First-principles data

| crystal | space group | theory | net moment [μB/formula unit] |
|---|---|---|---|
| Ti7WCu8P12 | Pm | DFT (r2SCAN) | 0.00 |